Crystal & Symmetry & System & Theory & Remark & Result \\
\hline
CsZn4(BO3)3 & P2/c & - & DFT-r2SCAN & - & stiffness coefficient c$_{11}$ 88.7 GPa; stiffness coefficient c$_{12}$ 51.4 GPa; stiffness coefficient c$_{13}$ 68.0 GPa; stiffness coefficient c$_{22}$ 170 GPa; stiffness coefficient c$_{23}$ 63.8 GPa; stiffness coefficient c$_{33}$ 104 GPa \\
monoclinic Bi$_3$Sc$_3$Si$_4$ & #10 & - & r2SCAN+rVV10 & - & crystal density 6.35 g/cm^3; energy relative to the most stable decomposition products 67 meV per atom; cohesive energy 4.42 eV/atom; electronic density of states at the Fermi level N(E$_F$) 0.37 per eV per atom \\
GdBiCu2O2S2 & P4mm & 155Gd Mössbauer spectrum & DFT-r2SCAN & - & Gd isomer shift relative to the SmPd$_3$ source 0.53 mm/s; signed quadrupole coupling constant (QCC) of Gd 3.13 mm/s; V$_{zz}$ at the Gd nucleus 7.12 ×10²¹ V/m²; EFG asymmetry (Gd) 0.00 \\
langasite-type Al$_3$NbO$_{14}$Si$_2$Sr$_3$ & - & - & DFT-r2SCAN & - & stiffness coefficient c$_{11}$ 165 GPa; stiffness coefficient c$_{12}$ 65.1 GPa; stiffness coefficient c$_{13}$ 75.8 GPa; stiffness coefficient c$_{33}$ 207 GPa; stiffness coefficient c$_{44}$ 63.7 GPa; stiffness coefficient c$_{14}$ -4.7 GPa \\
monoclinic AuBr$_8$Mn$_2$ & #12 & - & r2SCAN+U+rVV10 & - & volume per atom 30.0 Å^3/atom \\
tetragonal MoO$_2$(100) contact to PbS(111) & - & - & r2SCAN+rVV10 with HSE06 band edges & this method failed a lab check: a barrier's change between two metals on one substrate & hole barrier height -0.20 eV \\
tetragonal BC$_4$KN$_4$ & #88 & - & DFT-r2SCAN & - & formation enthalpy -0.03 eV/atom \\
tetragonal GeO$_2$ & - & complex of a substitutional silicon impurity at the germanium site and an oxygen monovacancy & DFT-r2SCAN & - & metastable (+1/+2) level relative to the valence band maximum 1.80 eV; metastable (0/+1) level relative to the valence band maximum 1.61 eV \\
SrCdNBr & R-3m & - & TASK & - & directionally averaged hole effective mass (harmonic mean) 0.983 m0 \\
tetragonal OPrSbZn & #129 & - & DFT-HSE06 & 4f levels left out & theoretical E$_g$ (direct) 0.75 eV \\
tetragonal LiP$_2$PdSr & #119 & - & DFT-r2SCAN & - & formation enthalpy -0.99 eV/atom \\
monolayer GaTe on VTe2 & - & - & r2SCAN+rVV10 & - & work of adhesion W$_{adh}$ for rigid separation 0.230 J m-2; vertical distance between the monolayer and the surface 3.84 Å; contact work function 4.825 eV; vacuum level change (sheet-covered minus bare surface) -0.102 eV \\